Calculated properties

formula & symmetry & functional & result \\
\hline
Cd2ZnSe3 & I-4m2, No. 119 & r²SCAN & unit-cell volume 320.7 Å³; number of formula units Z 2; volume per atom 26.72 Å³ \\
SrPtIn4 & Cmcm & PET-OMat-S (machine-learned potential) & unit-cell volume 608.2 Å³; number of formula units Z 4 \\